{"formula": "Ba2LuCuO4", "sg": "P4/mmm", "xc": "r2SCAN", "unit-cell volume [Å³]": 148.6, "number of formula units Z": 1}
{"formula": "Cs3Ag2Cl3IBr", "sg": "I-4m2", "xc": "PET-MAD-S 1.6 (machine-learned potential)", "unit cell volume (Z = 2) [Å³]": 785.3}
{"formula": "SbI3", "sg": "P-31m", "xc": "BEEF-vdW", "unit cell volume (Z = 2) [Å³]": 381.4}
{"formula": "Fe2TiSi", "sg": "Fm-3m", "xc": "r2SCAN+rVV10", "conventional cell volume [Å³]": 178.7, "number of atoms in the cell": 16}
{"formula": "L12 NbCo3", "sg": "Pm-3m", "xc": "SevenNet-l3i5 (machine-learned potential)", "volume of the unit cell (Z = 1) [Å³]": 48.61}
{"formula": "L10 MnPt", "xc": "r2SCAN", "volume of the unit cell (Z = 1) [Å³]": 29.54}
{"formula": "Fe3Co", "sg": "P4/mmm", "xc": "r2SCAN+rVV10", "unit cell volume (4 atoms) [Å³]": 45.36, "volume per atom [Å³]": 11.34}
{"formula": "BaMoO2F4", "sg": "P1", "xc": "r2SCAN", "volume of the unit cell [Å³]": 116.5, "number of formula units Z": 1, "volume per atom [Å³]": 14.56}
{"formula": "Fe3Co4Ga", "sg": "P4/mmm", "xc": "r2SCAN", "conventional cell volume [Å³]": 91.73, "number of formula units Z": 1, "volume per atom [Å³]": 11.47}
{"formula": "HfRu2Ga", "sg": "Immm", "xc": "BEEF-vdW", "conventional cell volume (8 atoms) [Å³]": 124.3}
{"formula": "RbClF6", "sg": "R-3m", "xc": "TM", "cell volume (hexagonal axes) [Å³]": 357.0, "number of formula units Z": 3}
{"formula": "In2AlP2As", "sg": "P3m1", "xc": "r2SCAN+D4", "unit cell volume (6 atoms) [Å³]": 147.1}
{"formula": "Na2H2OSe", "sg": "Pm", "xc": "PBEsol", "unit cell volume [Å³]": 94.35, "number of formula units Z": 1, "volume per atom [Å³]": 15.73}
{"formula": "AlIn3Sb4", "sg": "P-43m", "xc": "SCAN+rVV10", "unit cell volume [Å³]": 263.5, "number of formula units Z": 1}
{"formula": "Hf3Ta2NbC6", "sg": "P-3m1", "xc": "r2SCAN", "unit cell volume (Z = 1) [Å³]": 141.0}
{"formula": "In2Al3P2Sb3", "sg": "R3m", "xc": "r2SCAN+SOC", "cell volume V (hexagonal axes) [Å³]": 834.5, "number of formula units Z": 3}
{"formula": "Sc2Rh3Hg2", "sg": "I4/mmm", "xc": "r2SCAN", "cell volume (Z = 2) [Å³]": 247.0}
{"formula": "P4S16", "sg": "P-1", "xc": "r2SCAN+D3", "cell volume (20 atoms) [Å³]": 518.8, "volume per atom [Å³]": 25.94}
{"formula": "Zr2Ge", "sg": "P-62m", "xc": "r2SCAN", "unit cell volume (9 atoms) [Å³]": 183.0, "volume per atom [Å³]": 20.33}
{"formula": "Pb3SSe2", "sg": "P-3m1", "xc": "LDA", "unit-cell volume [Å³]": 156.8, "number of formula units Z": 1}
{"formula": "Hf5Mn4Fe", "sg": "P4/mmm", "xc": "r2SCAN", "volume of the conventional unit cell [Å³]": 173.7, "number of formula units Z": 1}
{"formula": "In2GeTe", "sg": "I-42d", "xc": "HSE06+D3", "unit-cell volume [Å³]": 500.0, "number of formula units Z": 4}
{"formula": "TaTiMo10", "sg": "C2/m", "xc": "EAM (force field)", "unit cell volume [Å³]": 381.6, "number of atoms in the cell": 24}
{"formula": "TiB12", "sg": "Fm-3m", "xc": "LAK", "conventional cell volume (Z = 4) [Å³]": 397.4}
{"formula": "Cu2CoO4", "sg": "Fd-3m", "xc": "r2SCAN+U", "unit-cell volume [Å³]": 562.2, "number of atoms in the cell": 56, "volume per atom [Å³]": 10.04}
{"formula": "β-ZnP2O6", "xc": "PET-OMAD-S+D3(BJ) (machine-learned potential)", "conventional cell volume (72 atoms) [Å³]": 928.4}
{"formula": "ZnGa2S2Te2", "sg": "C2", "xc": "PET-OMAD-S+D3(BJ) (machine-learned potential)", "unit-cell volume [Å³]": 336.2, "number of atoms in the cell": 14}
{"formula": "Si2GeO6", "sg": "C2", "xc": "r2SCAN", "unit cell volume [Å³]": 232.4, "number of atoms in the cell": 18}
{"formula": "Ti2Co3IrIn2", "sg": "P4/nmm", "xc": "r2SCAN", "volume of the conventional unit cell [Å³]": 231.2, "number of atoms in the cell": 16}
{"formula": "GeSc2Te4", "sg": "Cccm", "xc": "PET-OMat-S (machine-learned potential)", "cell volume [Å³]": 828.6, "number of formula units Z": 4}
{"formula": "TiRh2Zn", "sg": "P4/mmm", "xc": "r2SCAN", "volume of the unit cell (4 atoms) [Å³]": 55.76}
{"formula": "LaPt5", "sg": "P6/mmm", "xc": "r2SCAN", "unit cell volume [Å³]": 112.1, "number of atoms in the cell": 6}